crystal  symmetry  system  theory  result
Zn2SnO4(001) [spinel (100)] with a VFeSb(110) overlayer  -  -  r2SCAN+rVV10 with HSE06 band edges  valence-band offset (VFeSb minus Zn2SnO4) 2.46 eV; conduction-band offset (VFeSb minus Zn2SnO4) 1.09 eV
AgS2  No. 69  nanosheet, 3 ML  r2SCAN+D3(BJ)  cleaving energy 0.37 J/m²